DFT results

compound	symmetry	system	theory	remark	result	expt.
Mg3Zn3Ga8	Immm	-	r2SCAN	-	energy above hull 50 meV/atom; cohesive energy 2.36 eV/atom; states at Fermi level 0.31 per eV per atom; unenhanced Sommerfeld coefficient 10.1 mJ/(mol K²); density 5.61 g/cm³	-
tetragonal MgCoGe	P4/nmm, no. 129	-	r2SCAN	-	isochoric heat capacity (50 K) 12.0 J/(mol K); isochoric heat capacity (100 K) 38.1 J/(mol K); isochoric heat capacity (200 K) 61.8 J/(mol K); isochoric heat capacity (298 K) 68.4 J/(mol K); isochoric heat capacity (600 K) 73.2 J/(mol K); isochoric heat capacity (1000 K) 74.1 J/(mol K)	-
SrSeO4	Cmcm	-	r2SCAN	-	isochoric heat capacity (50 K) 29.4 J/(mol K); isochoric heat capacity (100 K) 60.6 J/(mol K); isochoric heat capacity (200 K) 93.6 J/(mol K); isochoric heat capacity (298 K) 112.2 J/(mol K); isochoric heat capacity (600 K) 136.2 J/(mol K); isochoric heat capacity (1000 K) 144.0 J/(mol K)	-
cubic PdGa2	Fm-3m, no. 225	-	r2SCAN	-	lowest optical phonon at the zone centre (negative if imaginary) 155.2 cm⁻¹; mean linear thermal expansion coefficient at 300 K 12.61 10⁻⁶/K; mean Grüneisen parameter at 300 K 1.808; heat capacity at constant pressure at 300 K 74.22 J/(mol K); entropy at 298.15 K 119.01 J/(mol K)	-
triclinic La3NdNi2Ti2O12	P-1, no. 2	-	a learned potential, harmonic, on a structure that the potential relaxed and DFT didn't	-	ratio of the lowest phonon gap's upper edge to its lower (1 if there is no gap) by a learned potential 1; zero-point energy by a learned potential 60.8 meV per atom; vibrational entropy at 298 K by a learned potential 418 J/(mol K)	-
a-Zr0.4Hf0.39Al0.21O1.7N0.13	-	-	r2SCAN+rVV10	a learned potential made the glass	vibrational entropy at 300 K 2.21 k_B per atom; zero-point energy 72.2 meV/atom	-
cubic LaAu4In	F-43m, no. 216	-	r2SCAN	-	energy above hull 106 meV/atom; cohesive energy 3.86 eV/atom; states at Fermi level 0.14 per eV per atom; unenhanced Sommerfeld coefficient 1.98 mJ/(mol K²); density 13.57 g/cm³; formation energy with spin-orbit coupling -0.531 eV/atom	-
orthorhombic Rh2Ni	Pmmn, no. 59	-	PBEsol+DMFT	-	electronic heat capacity coefficient γ 21.186 mJ/(mol K²)	-
hexagonal PdAu15	P-6m2, no. 187	-	r2SCAN	-	isochoric heat capacity (50 K) 246 J/(mol K); isochoric heat capacity (100 K) 347 J/(mol K); isochoric heat capacity (200 K) 386 J/(mol K); isochoric heat capacity (298 K) 392 J/(mol K); isochoric heat capacity (600 K) 397 J/(mol K); isochoric heat capacity (1000 K) 398 J/(mol K)	-
Hf2Pd2Sn	P4/mbm	-	r2SCAN	-	energy above hull 65 meV/atom; cohesive energy 5.51 eV/atom; states at Fermi level 0.40 per eV per atom; unenhanced Sommerfeld coefficient 4.75 mJ/(mol K²); density 12.07 g/cm³; formation energy with spin-orbit coupling -0.671 eV/atom	-
Ni2Pd3	P4132	double counting: fixed, bands: pbesol, kelvin: 600	PBEsol+DMFT at 600 K with a fixed double counting	-	magnetic ions' share of the states at the poorer edge of the gap by DMFT, taken as 0 if there is no gap or a wide band sets it 0.00 %; electronic heat capacity coefficient by DMFT 94.0 mJ/(mol K²)	-
tetragonal Ni2VAl	P4/mmm, no. 123	-	r2SCAN	-	energy above hull 41 meV/atom; cohesive energy 4.79 eV/atom; states at Fermi level 0.49 per eV per atom; unenhanced Sommerfeld coefficient 4.60 mJ/(mol K²); density 6.78 g/cm³	Ni2VAl (Heusler, Fm-3m): Sommerfeld coefficient = 14.168 mJ/(mol K²)
ZrCoZn5	P4/mmm	-2.4% biaxial strain in the (001) plane	PBEsol+DMFT	-	electronic heat capacity coefficient γ 14.777 mJ/(mol K²)	-
rhombohedral Sr2Ca2Ag15	R-3m, no. 166	-	r2SCAN	-	energy above hull 56 meV/atom; cohesive energy 2.83 eV/atom; states at Fermi level 0.38 per eV per atom; unenhanced Sommerfeld coefficient 16.9 mJ/(mol K²); density 7.75 g/cm³	-
rhombohedral Ba2Pd6AlB	R-3m, no. 166	-	r2SCAN	-	energy above hull 89 meV/atom; cohesive energy 4.43 eV/atom; states at Fermi level 0.42 per eV per atom; unenhanced Sommerfeld coefficient 9.8 mJ/(mol K²); density 8.06 g/cm³	-
monoclinic TlCr2HfO8	P2/c, no. 13	-	r2SCAN+U	-	energy above hull 77 meV/atom; states at Fermi level 0.08 per eV per atom; unenhanced Sommerfeld coefficient 2.2 mJ/(mol K²); density 4.98 g/cm³; formation energy with spin-orbit coupling -2.126 eV/atom	-
hexagonal Nb4ZnC2Sb	P-6m2, no. 187	-	r2SCAN	-	energy above hull 107 meV/atom; cohesive energy 6.05 eV/atom; states at Fermi level 0.42 per eV per atom; unenhanced Sommerfeld coefficient 7.84 mJ/(mol K²); density 7.96 g/cm³; formation energy with spin-orbit coupling -0.424 eV/atom	-
monoclinic Ba(BF4)2 (barium tetrafluoroborate)	C2/m, no. 12	-	r2SCAN	-	static bulk modulus 40 GPa; bulk modulus at 0 K 38 GPa; bulk modulus at 300 K 34 GPa; heat capacity at constant pressure at 300 K 198 J/(mol K); specific heat at 300 K 0.636 J/(g K)	-
orthorhombic Ti2Ge	Pnma, no. 62	-	r2SCAN	-	energy above hull 37 meV/atom; cohesive energy 5.05 eV/atom; states at Fermi level 0.49 per eV per atom; unenhanced Sommerfeld coefficient 3.45 mJ/(mol K²); density 5.66 g/cm³	-
monoclinic Zr4CON2	P2/m, no. 10	-	r2SCAN	-	energy above hull 48 meV/atom; cohesive energy 7.28 eV/atom; states at Fermi level 0.28 per eV per atom; unenhanced Sommerfeld coefficient 5.20 mJ/(mol K²); density 7.08 g/cm³	-
Sc4Co2Ni	R-3m	-	r2SCAN	-	energy above hull 94 meV/atom; cohesive energy 4.54 eV/atom; states at Fermi level 0.55 per eV per atom; unenhanced Sommerfeld coefficient 9.03 mJ/(mol K²); density 4.95 g/cm³	-
tetragonal LaFeCN	P4/nmm, no. 129	-	PBEsol+DMFT	-	electronic heat capacity coefficient γ 4.680 mJ/(mol K²)	-
orthorhombic NbS2 (niobium disulfide)	Cmcm, no. 63	-	PBEsol+DMFT	-	electronic heat capacity coefficient γ 7.719 mJ/(mol K²)	NbS2 (phase not stated): Sommerfeld coefficient = 10.71 mJ/(mol K²)
tetragonal Ta8Co	I4/mmm, no. 139	(001) in-plane biaxial strain of -3%	PBEsol+DMFT	-	electronic heat capacity coefficient γ 17.811 mJ/(mol K²)	-